Computed values

Pt$_2$Ti$_2$La in I4/mmm was studied in r²SCAN, where its bulk modulus equals 127 GPa.
Within GGA-PBEsol, Ga$_2$AgCo$_2$ in P-3m1 is found to have a bulk modulus of 145 GPa.
Within r²SCAN, AlInMnS$_4$ in I-4 is found to have a bulk modulus of 39 GPa.
Al$_3$PdNb$_2$ in P6$_3$/mmc was studied in r²SCAN, where its bulk modulus equals 168 GPa.